Computed values

Within r2SCAN+rVV10, TiW(100) (Fd3̄m) [bcc (100)] on a TiC(100) (Fm3̄m) substrate is found to have a W_sep of 4.89 J/m², a minimum atom–atom distance between film and substrate of 2.02 angstrom and a CPD of -0.523 eV. Al₂Ge₄Sr₃ (space group C2/m, #12) was studied in HSE06 + SOC, where its intrinsic Seebeck coefficient along the least conductive principal axis at 300 K equals -58 μV K⁻¹, its intrinsic Seebeck coefficient along the least conductive principal axis at 600 K equals -55 μV K⁻¹ and its intrinsic Seebeck coefficient along the least conductive principal axis at 900 K equals -56 μV K⁻¹. MnP-type cobalt monophosphide was studied in r²SCAN, where its bulk modulus B0 equals 200 GPa. Within r²SCAN, CaCu₄Rh₂ (space group I4/mmm, #139) is found to have a mean Ca Bader volume of 12.2 Å3, a mean Rh Bader volume of 17.5 Å3 and a mean Cu Bader volume of 13.7 Å3.